GGA-PBEsol predicts that TaMnNi$_{2}$ (#139) (remark: doubtful: two programs disagree under PBEsol) has an optical constant k at λ = 193 nm of 2.492.
r2SCAN50 predicts that Cd2Hg2Mg3Zn3Se10 (Pm) (remark: doubtful) has an optical constant k at λ = 193 nm of 1.062.